DFT results

| crystal | space group | theory | remark | result |
|---|---|---|---|---|
| PbCeTeO$_6$ | P-31c, No. 163 | r²SCAN | - | unit cell volume 284.9 Å³; number of atoms in the cell 18; volume per atom 15.83 Å³ |
| KBaBi$_2$O$_6$ | Fm-3m, No. 225 | r²SCAN+rVV10 | - | unit cell volume (40 atoms) 616.8 Å³ |
| Cd2Al4Se3S5 | Cm | PET-MAD-S 1.6 (machine-learned potential) | - | unit cell volume 579.8 Å³; number of formula units Z 2 |
| K4Pd2Te3Se | Cm | PBEsol | - | unit cell volume 628.2 Å³; number of atoms in the cell 20 |
| Cd3Sn2S2Te3 | R3m | r²SCAN | - | unit cell volume (hexagonal axes) 795.2 Å³; number of formula units Z 3; volume per atom 26.51 Å³ |
| SrCaSe$_2$ | P6$_3$/mmc, No. 194 | r²SCAN+rVV10 | - | unit cell volume 224.5 Å³; number of formula units Z 2 |
| Ba2AuSb | Fm-3m | r²SCAN+rVV10 | - | unit cell volume 551.2 Å³; number of atoms in the cell 16 |
| Ba3AlN3 | P63/m | r²SCAN+D3(BJ)-ATM+SOC | - | unit cell volume 318.0 Å³; number of atoms in the cell 14 |
| Ga2AlN3 | I-4m2 | CHGNet 0.3.0 (machine-learned potential) | - | unit cell volume 136.1 Å³; number of atoms in the cell 12 |
| VMo$_3$Ru$_4$ | P-6m2, No. 187 | HISS | doubtful | unit cell volume 111.8 Å³; number of atoms in the cell 8; volume per atom 13.98 Å³ |
| ordered Si$_{0.125}$Ge$_{0.875}$ | P-43m, No. 215 | LDA | - | unit cell volume (8 atoms) 172.1 Å³; volume per atom 21.51 Å³ |
| CsKBr$_2$ | R-3m, No. 166 | PBE | - | unit cell volume (hexagonal axes) 525.6 Å³; number of formula units Z 3 |
| Mn3Zn | R-3m | PET-OMat-S (machine-learned potential) | - | unit cell volume (hexagonal axes) 140.0 Å³; number of atoms in the cell 12 |
| Cs$_2$KMoF$_6$ | Fm-3m, No. 225 | PBEsol | - | unit cell volume (Z = 4) 766.4 Å³; volume per atom 19.16 Å³ |
| Mo$_3$Re$_3$Si$_2$ | R32, No. 155 | r²SCAN | - | unit cell volume (hexagonal axes) 343.9 Å³; number of formula units Z 3 |
| BaAl$_2$ZrO$_6$ | R32, No. 155 | MACE-MPA-0+D3(BJ) (machine-learned potential) | - | unit cell volume (hexagonal axes, 30 atoms) 330.0 Å³; volume per atom 11.00 Å³ |
| Ti$_2$MnNiSi$_2$ | Pmn2$_1$, No. 31 | r²SCAN+rVV10 | - | unit cell volume 160.6 Å³; number of formula units Z 2 |
| face-centered cubic Au | - | rVV10 | - | unit cell volume 74.20 Å³; number of atoms in the cell 4; volume per atom 18.55 Å³ |
| UCoBN | P4/nmm | r²SCAN | - | unit cell volume 90.16 Å³; number of atoms in the cell 8 |
| Ta$_6$Sn$_2$As | P-62m, No. 189 | r²SCAN | - | unit cell volume (Z = 1) 164.8 Å³; volume per atom 18.32 Å³ |
| LiNpCl$_6$ | R-3, No. 148 | r²SCAN+rVV10 | - | unit cell volume (hexagonal axes, 24 atoms) 602.9 Å³ |
| ordered Rb$_{0.5}$Li$_{0.5}$I | Cmcm, No. 63 | rSCAN | - | unit cell volume (16 atoms) 646.4 Å³ |
| CoNi$_2$Sb$_8$ | P-1, No. 2 | PBEsol | - | unit cell volume (Z = 1) 239.0 Å³; volume per atom 21.73 Å³ |
| ordered Rb$_{0.5}$K$_{0.5}$Ba$_{0.5}$Sr$_{0.5}$I$_3$ | R3, No. 146 | MACE-MPA-0 (machine-learned potential) | - | unit cell volume (hexagonal axes) 1595 Å³; number of atoms in the cell 30 |